First-principles data

r²SCAN+SOC run on ordered BiSbSe0.5S0.5Te2, 2D sheet (remark: doubtful: it includes the strain energy of another functional's geometry) finished: enthalpy of mixing from the two-dimensional end members BiSbSeTe2 and BiSbSTe2 of the same structure type = 2.008 meV per atom